formula  space group  functional  result
barium fluosilicate (BaSiF$_{6}$)  Fm$\bar{3}$m, No. 225  PET-MAD-S 1.6 (machine-learned potential)  unit cell volume 631.3 Å³; number of atoms in the cell 32
intermetallic Ru$_{2}$RhCo$_{2}$  R3m, No. 160  PBEsol  unit cell volume (hexagonal axes, 15 atoms) 184.1 Å³
spinel FeCr2S4  Fd-3m  vdW-DF3-opt2  unit cell volume 941.9 Å³; number of atoms in the cell 56
TiMnRh2  P4/mmm  r2SCAN  unit cell volume (4 atoms) 57.32 Å³; volume per atom 14.33 Å³
mercury zinc tin antimonide (HgZnSn$_{2}$Sb$_{4}$)  Aem2, No. 39  PBEsol  unit cell volume 1049 Å³; number of atoms in the cell 32; volume per atom 32.79 Å³
yttrium scandium aluminum nitride (Y$_{3}$Sc$_{2}$AlN$_{6}$)  P2/m, No. 10  PBEsol  unit cell volume (Z = 1) 150.6 Å³; volume per atom 12.55 Å³
intermetallic K$_{3}$Au$_{3}$Bi$_{2}$  P$\bar{6}$m2, No. 187  r2SCAN+D3(BJ)  unit cell volume (Z = 1) 231.2 Å³; volume per atom 28.90 Å³
beryllium titanium silicide (BeTiSi)  P6$_{3}$/mmc, No. 194  PET-OMAD-S (machine-learned potential)  unit cell volume 73.65 Å³; number of atoms in the cell 6